First-principles data

Crystal	Symmetry	System	Functional	Remark	Formation energy per atom [eV atom⁻¹]	expt.
hexagonal gallium monosulfide	-	initial symmetry P63/mmc	PBEsol+D3(BJ)	-	-0.8	formation enthalpy -46.4 kcal/mol (298 K, combustion calorimetry)
ScMn2GeC	Cmcm	-	DFT-r2SCAN	-	-0.4	-
Ti3FeC4	Cmmm	-	DFT-r2SCAN	-	-0.5	-
SrCaRuCuO6	R3	-	DFT-PBEsol	-	-1.8	-
GeC	Pmma	-	r2SCAN+rVV10	-	0.1	-
CoSc2ZrO6	Pna21	-	r2SCAN+U	-	-3.3	-
La3Zn2	Immm	-	DFT-HSE06	-	-0.2	-
K7NbAs4	Pmn2_1	-	r2SCAN+rVV10	-	-0.6	-
FeCo5In4	P4/mmm	-	DFT-r2SCAN	-	0.1	-
BeZnSe2	I-42d	-	PET-MAD-S 1.6 (machine-learned potential)	-	-0.9	-
Sc3NiZn2	P4/mmm	-	AM05	doubtful: it includes the strain energy of another functional's geometry	-0.4	-
Cs6HCl3F2	C2/m	-	r2SCAN+rVV10	-	-2.2	-
Na2LaYTe4	P2/m	-	r2SCAN+rVV10	-	-1.6	-
LaY4Al2	R-3m	-	TM	doubtful: it includes the strain energy of another functional's geometry	-0.2	-
niobium(II) sulfide (NbS)	P4/nmm	-	r2SCAN+rVV10	-	-1.0	-
TlPuCl6	R-3	-	r2SCAN+rVV10	-	-1.6	-
CdSc2S4	Fd-3m	-	LAK	-	-1.8	-
TiNi5Ga2	I4/mmm	-	DFT-r2SCAN	-	-0.4	-
GdCoBC	Cc	-	DFT-PBEsol	-	-0.4	-
La4Bi2SbSe	P2/m	-	r2SCAN+rVV10	-	-1.6	-
Mn(dca)2 (MnC4N6)	P4_2/mnm	-	DFT (LDA)	not the ground state; doubtful: it includes the strain energy of another functional's geometry	0.3	-
Ca6Te5	C2/m	-	r2SCAN+rVV10	-	-1.7	-
barium tritelluride (BaTe3)	P-42_1m	-	DFT-r2SCAN	-	-1.1	-
Li4Mo3S5	P-1	-	DFT-r2SCAN	-	-1.1	-